GAM gives Fe4Ir (space group I4/m) a volume of the conventional unit cell (10 atoms) of 128.3 Å³.

HSE06+D3 gives TeAsI (space group P21/m, no. 11) a volume of the conventional unit cell of 199.4 Å³, a number of formula units Z of 2 and a volume per atom of 33.23 Å³.

PET-MAD-S 1.6 (machine-learned potential) predicts that TiAlN2 (space group I-42d) has a unit-cell volume (Z = 4) of 181.7 Å³ and a volume per atom of 11.35 Å³.

r2SCAN+rVV10 predicts that YbOI (space group P4/nmm, no. 129) has a unit-cell volume (6 atoms) of 137.1 Å³.

PBEsol predicts that Pt2GeSi2 (space group P21/m, no. 11) has a unit cell volume (Z = 2) of 169.0 Å³.

PBEsol gives FeCo (space group R-3m, no. 166) a conventional cell volume (hexagonal axes) of 64.43 Å³, a number of atoms in the cell of 6 and a volume per atom of 10.74 Å³.

r²SCAN gives Zn2InAsTe2 (space group P3m1) a conventional cell volume of 171.5 Å³, a number of formula units Z of 1 and a volume per atom of 28.59 Å³.

r²SCAN gives TiSi2C3 (space group P63mc, no. 186) a volume of the conventional unit cell (12 atoms) of 134.9 Å³.

r²SCAN gives bismuthinite (bismuth sulfide) (space group Pnma, no. 62) a volume of the unit cell (20 atoms) of 521.0 Å³.

r2SCAN+rVV10 gives K6Au2PbO2 (space group Fd-3m, no. 227) a unit cell volume of 2402 Å³, a number of atoms in the cell of 88 and a volume per atom of 27.30 Å³.

PBEsol predicts that BeHg2SeTe2 (space group Imm2, no. 44) has a unit cell volume of 333.4 Å³ and a number of atoms in the cell of 12.

r²SCAN predicts that Mg5Hg3 (space group P63/mcm, no. 193) has a unit cell volume (16 atoms) of 345.0 Å³.

MACE-MPA-0 (machine-learned potential) predicts that MgCdZn4O6 (space group P3, no. 143) has a unit cell volume of 156.2 Å³ and a number of formula units Z of 1.

PBEsol predicts that PbGe3O8 (space group Immm, no. 71) has a cell volume V of 254.0 Å³ and a number of atoms in the cell of 24.

r²SCAN predicts that Zn2NF (zinc nitride fluoride) (space group I41/amd, no. 141) has a unit-cell volume (Z = 4) of 176.3 Å³ and a volume per atom of 11.02 Å³.

rev-vdW-DF2 predicts that WMoS4 (space group P-6m2, no. 187) has a volume of the unit cell of 107.4 Å³ and a number of formula units Z of 1.